Calculated properties

Within r²SCAN, GaSr2GeN (space group P21/m) is found to have a heat capacity at 50 K and constant volume of 39.0 J/(mol K), a heat capacity at 100 K and constant volume of 78.0 J/(mol K), a heat capacity at 200 K and constant volume of 105.5 J/(mol K), a heat capacity at 298 K and constant volume of 114.0 J/(mol K), a heat capacity at 600 K and constant volume of 121.5 J/(mol K) and a heat capacity at 1000 K and constant volume of 123.5 J/(mol K).

Within r²SCAN, IrCoFe4 (space group C2/m) is found to have a convex hull distance ΔE_hull of 13 meV/atom, a cohesion energy of 5.25 eV atom⁻¹, a total DOS at the Fermi energy of 0.46 per eV per atom, an unrenormalized Sommerfeld coefficient γ0 of 6.54 mJ/(mol K²), a mass density of 10.67 g/cm3 and a formation energy with SOC of -0.168 eV atom⁻¹.